Q: What does r2SCAN meta-GGA give for the (010) surface of monoclinic AlNbO4 (C2/m) (ending in AlNbO4 over AlNbO4, from the bulk band edges)?
A: The CBM depth below vacuum is 3.27 eV.

Task: estimate the HSE06 hybrid DFT result for CaMg<sub>2</sub>As<sub>2</sub> (10-12) (P-3m1) (As-terminated, with Mg beneath, from the bulk band edges).
Answer: CBM depth below vacuum 2.80 eV

Task: estimate the HSE06 hybrid DFT result for strontium metatantalate (110) (C2/m) (O-terminated, with O and Ta beneath, from the bulk band edges).
Answer: CBM depth below vacuum 2.17 eV

Task: estimate the HSE06 hybrid DFT result for rhombohedral holmium oxyfluoride (0001) (F-terminated, with Ho beneath, from the bulk band edges) (remark: 4f levels left out).
Answer: CBM depth below vacuum 0.82 eV

Q: What does HSE06 hybrid DFT give for NiSnTeO<sub>6</sub> (0001) (P-31c) (terminated by 3 O, with NiTe beneath, from the bulk band edges)?
A: The CBM depth below vacuum is 7.72 eV.

Task: estimate the r²SCAN+U result for Ca<sub>2</sub>MoO<sub>4</sub> (100) (Pbca) (O-terminated, with O and Ca<sub>2</sub>Mo beneath, from the bulk band edges).
Answer: CBM depth below vacuum 2.55 eV

Q: What does r2SCAN meta-GGA give for SrCaCu<sub>2</sub>As<sub>2</sub> (0001) (P-3m1) (terminated by half a layer of Ca, with CuAs beneath, from the bulk band edges) (remark: The ionisation energy lies outside the usual range, so it may be wrong)?
A: The CBM depth below vacuum is 1.27 eV.

Task: estimate the GGA-PBEsol result for YAgSe<sub>2</sub> (100) (P-42<sub>1</sub>m) (slab thickness = 6.6 Å).
Answer: CBM depth below vacuum 4.05 eV

Q: What does r2SCAN meta-GGA give for a (11-20)-oriented surface of cesium hexafluoroplatinate(IV) (P-3m1) (slab thickness = 6.2 Å)?
A: The CBM depth below vacuum is 3.17 eV.

Task: estimate the HSE06 hybrid DFT result for post-titanite CaGe<sub>2</sub>O<sub>5</sub> (201) (O-terminated, with CaGe<sub>2</sub>O<sub>2</sub> beneath, from the bulk band edges).
Answer: CBM depth below vacuum 3.47 eV

Q: What does HSE06 hybrid DFT give for Nd<sub>4</sub>PdO<sub>7</sub> (3-10) (P-1) (O-terminated, with O, Nd<sub>3</sub>Pd<sub>2</sub>O<sub>5</sub> (out of Nd<sub>6</sub>Pd<sub>2</sub>O<sub>10</sub>), Nd, O and O beneath, from the bulk band edges) (remark: 4f levels left out)?
A: The CBM depth below vacuum is 2.69 eV.

Q: What does HSE06 hybrid DFT give for the (111) surface of C16H20CoN14S2 (P-1) (ending in S (out of HNS) over CH, HN (out of HNS) and CH2, from the bulk band edges)?
A: The CBM depth below vacuum is 2.70 eV.

Task: estimate the r2SCAN meta-GGA result for a (110)-oriented surface of valentinite (antimony trioxide) (Sb-terminated, with O beneath, from the bulk band edges).
Answer: CBM depth below vacuum 2.64 eV

Q: What does HSE06 hybrid DFT give for ZnVP<sub>2</sub>O<sub>7</sub> (010) (P2<sub>1</sub>/c) (Zn-terminated, with V beneath, from the bulk band edges)?
A: The CBM depth below vacuum is 1.45 eV.

Task: estimate the HSE06 hybrid DFT result for Ag<sub>2</sub>Al<sub>2</sub>SeS<sub>3</sub> (20-1) (C2) (S-terminated, with Al beneath, from the bulk band edges).
Answer: CBM depth below vacuum 3.92 eV

Q: What does HSE06 hybrid DFT give for Al<sub>4</sub>SbAs<sub>3</sub> (100) (P-43m) (terminated by half a layer of Al, with SbAs beneath, from the bulk band edges)?
A: The CBM depth below vacuum is 4.10 eV.